Task: estimate the r²SCAN+U result for Ag4Mn3O8 (space group P41212).
Answer: cell volume V (Z = 4) 716.4 Å³

Q: What does HSEsol give for BaHgS2 (space group Pmc21, #26)?
A: The cell volume V is 436.3 Å³, the number of formula units Z is 4 and the volume per atom is 27.27 Å³.

Q: What does r²SCAN+rVV10 give for Cs3Bi2 (space group C2/c)?
A: The cell volume V (20 atoms) is 1012 Å³ and the volume per atom is 50.60 Å³.

Q: What does BEEF-vdW give for GeS2SnTe2 (space group P-3m1, #164)?
A: The cell volume V is 158.2 Å³ and the number of formula units Z is 1.

Q: What does DFT (r2SCAN) give for Au8PdPt6Ru6 (space group C2/m, #12)?
A: The cell volume V is 654.4 Å³ and the number of formula units Z is 2.

Q: What does EAM (force field) give for Mo2TaW (space group Imm2, #44)?
A: The cell volume V is 130.0 Å³, the number of atoms in the cell is 8 and the volume per atom is 16.26 Å³.

Task: estimate the DFT (LDA) result for fluorite-type PtSn2 (space group Fm-3m, #225).
Answer: cell volume V (12 atoms) 262.9 Å³ and volume per atom 21.91 Å³

Q: What does DFT (r2SCAN) give for Cu4(NH3)(CN2)2 (space group P63mc, #186)?
A: The cell volume V is 299.0 Å³ and the number of atoms in the cell is 28.

Q: What does DFT (r2SCAN) give for rock-salt NTa?
A: The cell volume V (8 atoms) is 84.96 Å³.

Q: What does PET-OMAD-S (machine-learned potential) give for Al2B6Mg (space group R-3m, #166)?
A: The cell volume V (hexagonal axes) is 234.7 Å³, the number of formula units Z is 3 and the volume per atom is 8.691 Å³.

Task: estimate the rVV10 result for CuSnO3 (space group Pmma).
Answer: cell volume V 121.9 Å³, number of atoms in the cell 10 and volume per atom 12.19 Å³

Q: What does rev-vdW-DF2 give for F6LaRh (space group R-3, #148) (remark: doubtful: it relaxed to a cell whose proportions differ from the given one's by over 8%)?
A: The cell volume V (hexagonal axes, Z = 3) is 363.3 Å³ and the volume per atom is 15.14 Å³.